DFT results

Formula, Space group, Functional, Cell efficiency under the laser at 638 nm [%]
ordered In₀.₇₅Al₀.₂₅P, P4̄3m, "a photovoltaic cell's simulation (drift-diffusion, with HSE06's gap and AMSET on r²SCAN's bands)", 0.00